Simulation summary

| compound | symmetry | system | theory | result |
|---|---|---|---|---|
| barium silver chromium sulfide BaAg2CrS4 | I-42m, No. 121 | - | r²SCAN | field gradient Vzz (Cr) -0.113 ×10²¹ V/m²; field gradient's asymmetry (Cr) 0.00; quadrupole coupling size (Cr) 0.410 MHz; highest NQR line (Cr) 0.205 MHz; field gradient Vzz (S) -5.86 ×10²¹ V/m²; field gradient's asymmetry (S) 0.08 |
| InCr3S5 | C2/m | - | r²SCAN | mean electron mass 2.80 m_e |
| C4H14CdCl4N2 | P21/c, No. 14 | (001) surface, terminated by HCl over H | r²SCAN+rVV10 | outer atoms move out from slab middle (H) -0.05 Å; outer atoms move out from slab middle (Cl) -0.40 Å |
| PbSSe | Pmn21, No. 31 | - | sX-LDA | computed band gap 0.56 eV |
| scandium molybdenum antimonide Sc6MoSb2 | P-62m, No. 189 | - | r²SCAN | mean Bader basin volume (Sc) 13.6 Å³; mean Bader basin volume (Mo) 44.3 Å³; mean Bader basin volume (Sb) 39.6 Å³ |
| L12 Pt3Zn | Pm-3m, No. 221 | - | r²SCAN | field gradient Vzz (Zn) 0.00 ×10²¹ V/m² |
| Na3OS3V | Cmc21, No. 36 | (010) surface, terminated by Na3S3 over VO, from the bulk band edges | r²SCAN | surface ionization energy 5.62 eV |
| Tl4Nb2S11 | P-1 | on the r2SCAN+rVV10 structure | LC-ωPBE | computed band gap 6.38 eV |